Calculated properties

1. Ta3Pt4Cu (space group No. 47): MACE-MPA-0 (machine-learned potential) shear modulus (Hill average) 85.67 GPa, Young's modulus (Hill average) 229.8 GPa, Poisson's ratio (Hill average) 0.341, longitudinal speed of sound in a polycrystal 4.419 km/s, transverse speed of sound in a polycrystal 2.169 km/s, elastic Debye temperature 288.9 K
2. Ga5N3P2 (space group R3m): PET-OMat-S (machine-learned potential) shear modulus (Hill average) 60.04 GPa, Young's modulus (Hill average) 151.7 GPa, elastic constant C11 183.0 GPa, elastic constant C12 58.94 GPa, elastic constant C13 59.92 GPa, elastic constant C33 247.9 GPa
3. SnGeSeTe (space group No. 160): DFT-PBEsol shear modulus (Hill average) 29.68 GPa, Young's modulus (Hill average) 72.89 GPa, elastic constant C11 96.21 GPa, elastic constant C12 22.20 GPa, elastic constant C13 29.69 GPa
4. Cd2Mg2SSe3 (space group P3m1): PET-OMAD-S (machine-learned potential) shear modulus (Hill average) 13.61 GPa, Young's modulus (Hill average) 37.47 GPa, elastic constant C11 70.40 GPa, elastic constant C12 45.14 GPa, elastic constant C13 37.06 GPa, elastic constant C33 76.65 GPa
5. yttrium niobate (space group No. 63): MACE-MPA-0 (machine-learned potential) shear modulus (Hill average) 25.32 GPa, Young's modulus (Hill average) 64.32 GPa, Poisson's ratio (Hill average) 0.270, longitudinal speed of sound in a polycrystal 4.480 km/s, transverse speed of sound in a polycrystal 2.514 km/s, elastic Debye temperature 324.1 K
6. B3N2P (space group No. 44): SOGGA11 shear modulus (Hill average) 253.1 GPa, Young's modulus (Hill average) 585.2 GPa, Poisson's ratio (Hill average) 0.156, Vickers hardness (empirical estimate) 38.21 GPa, longitudinal speed of sound in a polycrystal 13.59 km/s
7. RbCuF6 (space group No. 148): DFT-HSE06 shear modulus (Hill average) 5.18 GPa, Young's modulus (Hill average) 13.56 GPa, elastic constant C11 18.50 GPa, elastic constant C12 6.63 GPa, elastic constant C13 6.49 GPa, elastic constant C33 32.94 GPa
8. In4PAs2Sb (space group No. 160): DFT-PBEsol shear modulus (Hill average) 24.12 GPa, Young's modulus (Hill average) 62.90 GPa, elastic constant C11 89.31 GPa, elastic constant C12 38.70 GPa, elastic constant C13 31.39 GPa, elastic constant C33 99.45 GPa
9. Ba2BiI (space group No. 166): PET-OMAD-S (machine-learned potential) shear modulus (Hill average) 10.95 GPa, Young's modulus (Hill average) 27.60 GPa, elastic constant C11 37.99 GPa, elastic constant C12 12.90 GPa, elastic constant C13 13.13 GPa, elastic constant C33 23.27 GPa
10. Ba2ScTaO6 (space group P4/mmm): DFT-PBEsol shear modulus (Hill average) 100.3 GPa, Young's modulus (Hill average) 248.8 GPa, elastic constant C11 281.9 GPa, elastic constant C12 95.46 GPa, elastic constant C13 87.65 GPa
11. Mg2Pt9Ni (space group No. 123): PET-OMat-S (machine-learned potential) shear modulus (Hill average) 72.03 GPa, Young's modulus (Hill average) 192.0 GPa, elastic constant C11 254.5 GPa, elastic constant C12 165.5 GPa, elastic constant C13 155.0 GPa, elastic constant C33 261.2 GPa
12. BaSrHgGe (space group No. 216): DFT-r2SCAN shear modulus (Hill average) 22.41 GPa, Young's modulus (Hill average) 55.17 GPa, elastic constant C11 66.38 GPa, elastic constant C12 18.07 GPa, elastic constant C44 21.32 GPa, Poisson's ratio (Hill average) 0.231